DFT results

r²SCAN predicts that ZrPd6Zn5 in Cmmm, orthorhombic has a volume of the unit cell (Z = 2) of 352.6 Å³ and a volume per atom of 14.69 Å³. PET-OMat-S (machine-learned potential) predicts that V6Cr3Mo in Amm2, orthorhombic has a conventional cell volume of 260.6 Å³ and a number of formula units Z of 2. r²SCAN predicts that RuRh2Pt in I-4m2 has a unit-cell volume of 112.2 Å³ and a number of formula units Z of 2. LDA gives RbKZnSn in P21/m, monoclinic a conventional cell volume of 271.7 Å³ and a number of atoms in the cell of 8. PET-MAD-S 1.6 (machine-learned potential) gives CSi3 in R-3, rhombohedral a unit cell volume (hexagonal axes) of 322.7 Å³ and a number of atoms in the cell of 24. PET-OMat-S (machine-learned potential) predicts that YCo2GeAs in Fmm2, orthorhombic has a cell volume (20 atoms) of 317.4 Å³ and a volume per atom of 15.87 Å³. LDA gives L12 Pd3Sn in Pm-3m, cubic a volume of the unit cell (Z = 1) of 61.11 Å³. PET-OMat-S (machine-learned potential) gives Ge8Si7C in R3m, rhombohedral a cell volume (hexagonal axes) of 997.7 Å³ and a number of atoms in the cell of 48. r²SCAN gives Sc6FeCu5 in Immm, orthorhombic a volume of the conventional unit cell of 402.7 Å³ and a number of formula units Z of 2. optB86b-vdW predicts that TiS2 in P42/mnm has a unit cell volume of 116.1 Å³ and a number of formula units Z of 2. r²SCAN gives LaMgInSn in Pmmm a volume of the unit cell (4 atoms) of 107.4 Å³. r2SCAN+rVV10 predicts that SbGaP2 in P3m1 has a volume of the conventional unit cell of 103.8 Å³ and a number of formula units Z of 1. HSEsol gives Cs16KCu15Se16 in C2/m, monoclinic a unit cell volume (96 atoms) of 3211 Å³ and a volume per atom of 33.45 Å³. r²SCAN gives K2BiSi3O9 in R3, rhombohedral a unit-cell volume (hexagonal axes, Z = 6) of 1423 Å³. rigid-ion Morse (force field) gives Ba4MgZr5O15 in Cmmm, orthorhombic a unit cell volume of 730.2 Å³, a number of formula units Z of 2 and a volume per atom of 14.60 Å³. r2SCAN+rVV10 gives Ba2YGaTe5 in Cmc21, orthorhombic a unit cell volume of 1279 Å³ and a number of atoms in the cell of 36. PET-OMAD-S (machine-learned potential) predicts that Hf3GeO8 in I-42m, tetragonal has a cell volume of 255.4 Å³ and a number of formula units Z of 2. r2SCAN+rVV10 gives TiCoNiZn in F-43m, cubic a conventional cell volume of 191.3 Å³, a number of formula units Z of 4 and a volume per atom of 11.95 Å³. r²SCAN predicts that BaBiBS4 in C2/m, monoclinic has a cell volume of 715.9 Å³ and a number of atoms in the cell of 28. rev-vdW-DF2 predicts that GeGa2S4 in R-3m, rhombohedral has a unit cell volume (hexagonal axes, Z = 3) of 403.2 Å³. PET-OMat-S+D3(BJ) (machine-learned potential) gives C6H15N3O7 in P21, monoclinic a unit cell volume (62 atoms) of 535.2 Å³ and a volume per atom of 8.632 Å³. r²SCAN predicts that Mg2Sc2Pd3Pt9 in Fmm2, orthorhombic has a volume of the unit cell of 988.5 Å³ and a number of formula units Z of 4. HSE predicts that Mg2Zn2S3Se in P4/mmm has a volume of the unit cell of 140.8 Å³ and a number of formula units Z of 1. r²SCAN gives NaYHf2O6 in Imm2, orthorhombic a unit cell volume of 255.4 Å³ and a number of formula units Z of 2. GGA-PBEsol gives LaNiO3 in Imma, orthorhombic a volume of the unit cell (20 atoms) of 218.7 Å³. r2SCAN+D3(BJ)-ATM predicts that Nb2VAu9 in P-3m1, trigonal has a volume of the conventional unit cell (Z = 1) of 211.3 Å³ and a volume per atom of 17.61 Å³. rMS-RPBEl predicts that BaMg2O3 in Immm, orthorhombic has a unit cell volume of 164.0 Å³ and a number of atoms in the cell of 12. GGA-PBEsol gives Co8PdPtNi4 in Pm, monoclinic a unit cell volume (14 atoms) of 157.0 Å³. LDA gives δ-ZrH2 in Fm-3m, cubic a volume of the unit cell of 106.5 Å³, a number of formula units Z of 4 and a volume per atom of 8.876 Å³. HISS gives TiCuAg in P63/mmc, hexagonal a cell volume V of 90.52 Å³ and a number of atoms in the cell of 6. GGA-PBE gives Mg2TiSnO6 in R3, rhombohedral a volume of the unit cell (hexagonal axes) of 339.1 Å³ and a number of atoms in the cell of 30. HSE gives RbCsNa2SeS in Imm2, orthorhombic a conventional cell volume (24 atoms) of 745.2 Å³.